Simulation summary

ErSi in Cmcm
functional: DFT (r2SCAN)
Tc for a Coulomb pseudopotential of 0.10 with 4f moments neglected: 0.00 K
Tc for a Coulomb pseudopotential of 0.16 with 4f moments neglected: 0.00 K

tetragonal TbCo2Si2 in I4/mmm
functional: DFT (r2SCAN)
Tc for a Coulomb pseudopotential of 0.10 with 4f moments neglected: 0.00 K
Tc for a Coulomb pseudopotential of 0.16 with 4f moments neglected: 0.00 K

NdIrSi3 in I4mm
functional: DFT (r2SCAN)
Tc for a Coulomb pseudopotential of 0.10 with 4f moments neglected: 1.4 K
Tc for a Coulomb pseudopotential of 0.16 with 4f moments neglected: 0.29 K